First-principles data

When Ga3AsSe3 (Cm, no. 8) is calculated with r2SCAN+rVV10, the total magnetic moment per atom is 0.00 Bohr magnetons per atom. When NiPt2Zn (P4/mmm) is calculated with DFT-r2SCAN, the total magnetic moment per atom is 0.30 Bohr magnetons per atom.